Simulation summary

Formula	Symmetry	Method	Result
indium monosulfide	P6_3/mmc	r²SCAN+rVV10	In c-axis RMS displacement at 298 K 0.131 Å; r.m.s. amplitude of thermal vibration of In transverse to the c-axis at T = 298 K 0.110 Å; S c-axis RMS displacement at 298 K 0.127 Å; r.m.s. amplitude of thermal vibration of S transverse to the c-axis at T = 298 K 0.107 Å
KCrV2O7	P2/c	r²SCAN+U	root-mean-square displacement of potassium atoms along a at 298 K 0.146 Å; b-axis RMS displacement of K at 298 K 0.129 Å; K c-axis RMS displacement at 298 K 0.130 Å; root-mean-square displacement of chromium atoms along a at 298 K 0.080 Å; b-axis RMS displacement of Cr at 298 K 0.059 Å; Cr c-axis RMS displacement at 298 K 0.059 Å
delta-Lu6UO12	-	r2SCAN meta-GGA	Lu c-axis RMS displacement at 298 K 0.065 Å; r.m.s. amplitude of thermal vibration of Lu transverse to the c-axis at T = 298 K 0.069 Å; U c-axis RMS displacement at 298 K 0.055 Å; r.m.s. amplitude of thermal vibration of U transverse to the c-axis at T = 298 K 0.053 Å; O c-axis RMS displacement at 298 K 0.078 Å; r.m.s. amplitude of thermal vibration of O transverse to the c-axis at T = 298 K 0.085 Å
Ca2GaSbO6	P21/c	r2SCAN meta-GGA	root-mean-square displacement of calcium atoms along a at 298 K 0.078 Å; b-axis RMS displacement of Ca at 298 K 0.078 Å; Ca c-axis RMS displacement at 298 K 0.080 Å; root-mean-square displacement of gallium atoms along a at 298 K 0.061 Å; b-axis RMS displacement of Ga at 298 K 0.060 Å; Ga c-axis RMS displacement at 298 K 0.059 Å
KVOF3	Pnma	r²SCAN+U	root-mean-square displacement of oxygen atoms along a at 298 K 0.181 Å; b-axis RMS displacement of O at 298 K 0.139 Å; O c-axis RMS displacement at 298 K 0.104 Å; root-mean-square displacement of fluorine atoms along a at 298 K 0.114 Å; b-axis RMS displacement of F at 298 K 0.109 Å; F c-axis RMS displacement at 298 K 0.142 Å
Sr6(BP4O16)(PO4)	I-4c2	r2SCAN meta-GGA	O c-axis RMS displacement at 298 K 0.111 Å; r.m.s. amplitude of thermal vibration of O transverse to the c-axis at T = 298 K 0.115 Å
Sr2MnAs2	Ibam	r²SCAN+rVV10	root-mean-square displacement of strontium atoms along a at 298 K 0.111 Å; b-axis RMS displacement of Sr at 298 K 0.104 Å; Sr c-axis RMS displacement at 298 K 0.099 Å; root-mean-square displacement of manganese atoms along a at 298 K 0.094 Å; b-axis RMS displacement of Mn at 298 K 0.101 Å; Mn c-axis RMS displacement at 298 K 0.094 Å
Rb3KNa2Bi2	P3m1	r²SCAN+rVV10	Bi c-axis RMS displacement at 298 K 0.152 Å; r.m.s. amplitude of thermal vibration of Bi transverse to the c-axis at T = 298 K 0.136 Å
RBBF	R32	r2SCAN meta-GGA	Rb c-axis RMS displacement at 298 K 0.170 Å; r.m.s. amplitude of thermal vibration of Rb transverse to the c-axis at T = 298 K 0.126 Å; Be c-axis RMS displacement at 298 K 0.124 Å; r.m.s. amplitude of thermal vibration of Be transverse to the c-axis at T = 298 K 0.076 Å; B c-axis RMS displacement at 298 K 0.124 Å; r.m.s. amplitude of thermal vibration of B transverse to the c-axis at T = 298 K 0.063 Å
LaCuTeS	P21/c	r2SCAN meta-GGA	root-mean-square displacement of tellurium atoms along a at 298 K 0.090 Å; b-axis RMS displacement of Te at 298 K 0.087 Å; Te c-axis RMS displacement at 298 K 0.099 Å; root-mean-square displacement of sulfur atoms along a at 298 K 0.092 Å; b-axis RMS displacement of S at 298 K 0.087 Å; S c-axis RMS displacement at 298 K 0.091 Å
Mn2(SO4)(OH)2	C2/c	r²SCAN+U	root-mean-square displacement of sulfur atoms along a at 298 K 0.081 Å; b-axis RMS displacement of S at 298 K 0.088 Å; S c-axis RMS displacement at 298 K 0.094 Å; root-mean-square displacement of oxygen atoms along a at 298 K 0.106 Å; b-axis RMS displacement of O at 298 K 0.113 Å; O c-axis RMS displacement at 298 K 0.113 Å
HfB2O5	P2_1/c	r2SCAN meta-GGA	root-mean-square displacement of oxygen atoms along a at 298 K 0.059 Å; b-axis RMS displacement of O at 298 K 0.062 Å; O c-axis RMS displacement at 298 K 0.061 Å
alpha-triphosphorus pentanitride	C2/c	r2SCAN meta-GGA	root-mean-square displacement of phosphorus atoms along a at 298 K 0.054 Å; b-axis RMS displacement of P at 298 K 0.063 Å; P c-axis RMS displacement at 298 K 0.056 Å; root-mean-square displacement of nitrogen atoms along a at 298 K 0.084 Å; b-axis RMS displacement of N at 298 K 0.096 Å; N c-axis RMS displacement at 298 K 0.090 Å
PrZn2	Imma	r2SCAN meta-GGA	root-mean-square displacement of praseodymium atoms along a at 298 K 0.101 Å; b-axis RMS displacement of Pr at 298 K 0.102 Å; Pr c-axis RMS displacement at 298 K 0.110 Å; root-mean-square displacement of zinc atoms along a at 298 K 0.101 Å; b-axis RMS displacement of Zn at 298 K 0.120 Å; Zn c-axis RMS displacement at 298 K 0.104 Å
AgFe2GaTe4	I-42m	r²SCAN+rVV10	Te c-axis RMS displacement at 298 K 0.123 Å; r.m.s. amplitude of thermal vibration of Te transverse to the c-axis at T = 298 K 0.123 Å
AgAsS2	R-3	r2SCAN meta-GGA	Ag c-axis RMS displacement at 298 K 0.173 Å; r.m.s. amplitude of thermal vibration of Ag transverse to the c-axis at T = 298 K 0.168 Å; As c-axis RMS displacement at 298 K 0.128 Å; r.m.s. amplitude of thermal vibration of As transverse to the c-axis at T = 298 K 0.119 Å; S c-axis RMS displacement at 298 K 0.145 Å; r.m.s. amplitude of thermal vibration of S transverse to the c-axis at T = 298 K 0.119 Å